First-principles data

Within PBE+D3(BJ), SbTaSe4 (Cm) is found to have a volume of the conventional unit cell of 289.1 Å³ and a number of formula units Z of 2. Within MACE-MPA-0 (machine-learned potential), hexagonal Y2CrMnO6 (P-6m2) is found to have a volume of the conventional unit cell of 129.7 Å³ and a number of formula units Z of 1. Within r2SCAN+rVV10, orthorhombic La3NTe (Pnma) is found to have a volume of the conventional unit cell (Z = 4) of 531.0 Å³. monoclinic Sr2Ni (C2/m) was studied in r²SCAN, where its volume of the conventional unit cell equals 451.7 Å³ and its number of formula units Z equals 4. Within PET-MAD-S 1.6 (machine-learned potential), orthorhombic WAlO4 (Pmmm) is found to have a volume of the conventional unit cell of 122.7 Å³ and a number of formula units Z of 2. Within rev-vdW-DF2, cubic NbSe2 (Pa-3) is found to have a volume of the conventional unit cell (Z = 4) of 259.5 Å³ and a volume per atom of 21.62 Å³. RbCuPd2S4 (C2/m) was studied in r²SCAN, where its volume of the conventional unit cell equals 402.4 Å³ and its number of formula units Z equals 2. Within CHGNet 0.3.0 (machine-learned potential), rhombohedral Sc2In2Al3N7 (R3m) is found to have a volume of the conventional unit cell (hexagonal axes, Z = 3) of 446.2 Å³. Within r²SCAN, cubic SmLu (Fd-3m) is found to have a volume of the conventional unit cell of 1000 Å³, a number of formula units Z of 16 and a volume per atom of 31.25 Å³. Within PBEsol, delafossite LaCuO2 (R-3m) is found to have a volume of the conventional unit cell (hexagonal axes) of 212.3 Å³ and a number of atoms in the cell of 12. orthorhombic Ca2YZn4Si4 (Immm) was studied in r²SCAN, where its volume of the conventional unit cell (Z = 2) equals 418.2 Å³. Within r2SCAN+rVV10, orthorhombic Pb5Ti4O13 (Pmmn) is found to have a volume of the conventional unit cell (44 atoms) of 590.5 Å³ and a volume per atom of 13.42 Å³. Within LDA, MnP-type NiSi is found to have a volume of the conventional unit cell of 92.38 Å³, a number of formula units Z of 4 and a volume per atom of 11.55 Å³. TiNbCo6 (P-6m2) was studied in r²SCAN, where its volume of the conventional unit cell (Z = 1) equals 91.44 Å³. Within HSE12, tetragonal VCr7 (P4/mmm) is found to have a volume of the conventional unit cell (8 atoms) of 89.81 Å³. Pd2InAl (P63/mmc) was studied in MACE-MPA-0 (machine-learned potential), where its volume of the conventional unit cell equals 138.8 Å³ and its number of atoms in the cell equals 8.